Compound & Symmetry & Method & Adsorption energy of whole NH3 in r2SCAN [eV] \\
\hline
(110) cubic MnGa$_4$ surface & Im$\bar{3}$m & r²SCAN & -0.53 \\
(01$\bar{1}$8) rhombohedral Zr$_3$NbC$_2$N$_2$ surface & R$\bar{3}$m & r²SCAN & -1.02 \\